First-principles data

crystal & symmetry & functional & average interband contribution to Im(ε) in the 800–2500 nm range \\
\hline
IrZnZr & Cmcm & DFT-r2SCAN & 22 \\
Al3NbNi4 & R-3m & DFT-r2SCAN & 31 \\
Sr2ScHfAs4 & P2/m & r²SCAN+rVV10 & 12 \\
CNb4S5 & C2/m & DFT-r2SCAN & 10 \\
Mg2Au4Sn & C2/m & DFT-r2SCAN & 68 \\
Pt4Rh4W & I4/mmm & DFT-r2SCAN & 73 \\
Y2TaRu3 & Cmmm & DFT-r2SCAN & 25 \\
AgBaCuGe2 & I-4m2 & DFT-r2SCAN & 10 \\
MgCo3Si7 & R-3c & DFT-r2SCAN & 17 \\
Ta4PtC2 & Cmcm & DFT-r2SCAN & 49 \\
ZrVSn & I4/mmm & DFT-r2SCAN & 26 \\
AlNb4Sb2 & I4/mcm & DFT-r2SCAN & 30 \\